{"formula": "Ta₂Sm₂O₇Cl₂", "sg": "C2/m", "xc": "DFT (r2SCAN)", "strongest infrared line [cm-1]": 220, "strongest infrared line's intensity [km/mol]": 2752, "total infrared intensity [km/mol]": 15995, "highest polar longitudinal frequency [cm-1]": 916}